[r2SCAN] EuGdMg2 (P4/mmm): wavelength of the reflectance dip = 460 nm, reflectance R(λ_dip) = 44 %
[r2SCAN] Ca3LaGa4 (P4/mmm): formation energy from the elements = -0.5 eV per atom
[PBEsol] Ti2NbSn (Fm-3m): electronic DOS in a window of about ±0.2 eV centered on the Fermi energy = 0.756 states/eV per atom, average Fermi velocity = 3.332 10⁵ m/s, arithmetic mean of the Voigt and Reuss shear moduli = 42.76 GPa, polycrystalline Young's modulus (Hill) = 116.8 GPa, C11 = 185.9 GPa, C12 = 125.1 GPa
[r2SCAN+U] Mg2NiO3 (Immm): mean atoms-in-molecules (AIM) basin volume for Mg = 4.4 Å³, mean atoms-in-molecules (AIM) basin volume for Ni = 8.6 Å³, mean atoms-in-molecules (AIM) basin volume for O = 12.7 Å³
[r2SCAN with HSE06 band edges] Sr2P2S6 (P21/c), strontium vacancy defect, Δμ at the growth limit of lowest defect ΔHf (remark: further charges may be stable): charge-state +1 formation energy (EF at the VB maximum) = 2.03 eV, charge-state 0 formation energy (EF at the VB maximum) = 3.38 eV, charge-state -2 formation energy (EF at the VB maximum) = 4.28 eV
[r2SCAN with HSE06 band edges] rocksalt magnesium monosulfide, lithium incorporated on the magnesium sublattice (remark: further charges may be stable): unpaired electron number in the q = 0 state = 1, unpaired electron number in the q = -1 state = 0.00
[SevenNet-l3i5 (machine-learned potential)] ThNiPb (F-43m): arithmetic mean of the Voigt and Reuss shear moduli = 33.41 GPa, polycrystalline Young's modulus (Hill) = 91.08 GPa, C11 = 197.9 GPa, C12 = 67.19 GPa, C44 = 20.58 GPa, ν_VRH = 0.363
[r2SCAN+rVV10] NaBa4Sb3O (I4/mcm): 2p orbital population per O atom (occupied states) = 5.3, centre of gravity of the occupied O 2p states with respect to the top of the valence band = -2.88 eV
[r2SCAN] In6GaNAs6 (Cm), neutral As vacancy (site 3 of 6), 42-atom cell: average outward relaxation of the first-neighbor shell around the defect = -0.243 Å, maximum atomic displacement in the host lattice = 0.462 Å
[r2SCAN] LaVO4 (P21/c): La-projected mean phonon frequency = 122 cm⁻¹, V-projected mean phonon frequency = 424 cm⁻¹, O-projected mean phonon frequency = 419 cm⁻¹
[r2SCAN] fergusonite samarium orthoniobate (remark: 4f levels left out): distance to the convex hull = 0.0 meV per atom, theoretical density = 6.57 g/cm^3
[r2SCAN+DMFT at 600 K with U = 6.2 eV and a fixed double counting] Fe8Rh3Pd (Immm), u: 6.2, double counting: fixed, bands: r2scan, kelvin: 600: smaller of the magnetic-ion shares of the valence and conduction band edge states in DMFT, taken as 0 when no gap exists or a wide band sets it = 0.00 %
[r2SCAN + spin-orbit coupling] MoMnIr6 (P4/mmm): mL(Mn) with spins along the c direction = 0.093 μB, m_orb(Mn) for M ∥ [110] = 0.056 μB
[r2SCAN+rVV10] P4/mmm MnPt(001) on Fm-3m Cu(100): interface separation energy = 3.51 J/m2, closest atomic contact across the interface = 2.44 Å, junction contact potential = 0.58 eV
[r2SCAN with HSE06 band edges] Al2S3 (dialuminum trisulfide) (I41/amd), aluminum vacancy defect, on the 8e position, fractional coordinates 0, 0.25, 0.2 (remark: further charges may be stable): ZPL position for electron capture by a center of charge -2 = 1.52 eV, reorganisation energy λ for electron capture by a centre of charge -2 = 0.86 eV, mean phonon energy Eph for capture of an electron by the -2 charge state = 39 meV, lower limit of the Huang-Rhys parameter for electron capture at q = -2 = 22.0, classical electron capture barrier ΔEb (initial charge -2) = 0.13 eV, emission peak energy for radiative electron capture in charge state -2 = 0.66 eV
[r2SCAN] La2PtCu4Ga3 (P-4m2): CIELAB lightness = 80, CIE a* = 3, CIELAB b* (+ yellow, − blue) = 6, C*ab = 7